- cubic cesium trichlorostannate: r2SCAN+rVV10 nearest neighbours (Sn–Cl) 2.76 Å, nearest neighbours (Cs–Cl) 3.90 Å
- orthorhombic Gd2O4Sr (space group #62): r2SCAN meta-GGA nearest neighbours (Gd–O) 2.24 Å, nearest neighbours (Sr–O) 2.63 Å
- monoclinic Li2Cr2O7·2H2O (space group #9): r2SCAN meta-GGA nearest neighbours (O–H) 0.97 Å, nearest neighbours (Cr–O) 1.59 Å, nearest neighbours (Li–O) 1.85 Å
- triclinic C14H11F6N2OP (space group #2): r2SCAN+rVV10 nearest neighbours (H–N) 1.03 Å, nearest neighbours (C–H) 1.07 Å, nearest neighbours (C–O) 1.23 Å, nearest neighbours (C–C) 1.36 Å, nearest neighbours (C–N) 1.36 Å, nearest neighbours (P–F) 1.61 Å
- orthorhombic BCCo2Sc (space group #63): r2SCAN meta-GGA nearest neighbours (Co–C) 1.73 Å, nearest neighbours (Co–B) 2.13 Å, nearest neighbours (Sc–C) 2.34 Å
- orthorhombic LaO16V4Y3 (space group #21): r2SCAN meta-GGA nearest neighbours (V–O) 1.70 Å, nearest neighbours (Y–O) 2.28 Å, nearest neighbours (La–O) 2.44 Å
- TlNiO3 (space group Pnma): r2SCAN+U nearest neighbours (Ni–O) 1.96 Å, nearest neighbours (Tl–O) 2.22 Å
- monoclinic Cs2F9Nb3 (space group #12): r2SCAN meta-GGA nearest neighbours (Nb–F) 2.05 Å, nearest neighbours (Cs–F) 2.85 Å
- cubic CHf2Rh6 (space group #225): r2SCAN meta-GGA nearest neighbours (Rh–C) 2.02 Å, nearest neighbours (Hf–Rh) 2.82 Å
- tetragonal O4VZr (space group #88): r2SCAN+U nearest neighbours (V–O) 1.81 Å, nearest neighbours (Zr–O) 2.14 Å
- hexagonal Al3FeY10 (space group #194): r2SCAN meta-GGA nearest neighbours (Y–Fe) 2.76 Å, nearest neighbours (Y–Al) 3.05 Å
- rhombohedral GeO12S3Zn (space group #161): r2SCAN meta-GGA nearest neighbours (S–O) 1.44 Å, nearest neighbours (Ge–O) 1.87 Å, nearest neighbours (Zn–O) 2.06 Å
- tetragonal LaNaNb2O7 (space group #119): r2SCAN meta-GGA nearest neighbours (Nb–O) 1.78 Å, nearest neighbours (Na–O) 2.33 Å, nearest neighbours (La–O) 2.67 Å
- C16H20O (space group P21): r2SCAN+rVV10 nearest neighbours (H–O) 0.99 Å, nearest neighbours (C–H) 1.08 Å, nearest neighbours (C–C) 1.30 Å
- rhombohedral Cd4S3Se (space group #160): r2SCAN+rVV10 nearest neighbours (Cd–S) 2.53 Å, nearest neighbours (Cd–Se) 2.61 Å
- tetragonal MoPdPtRh (space group #99): r2SCAN meta-GGA nearest neighbours (Mo–Rh) 2.65 Å, nearest neighbours (Mo–Pt) 2.75 Å, nearest neighbours (Pd–Pd) 2.75 Å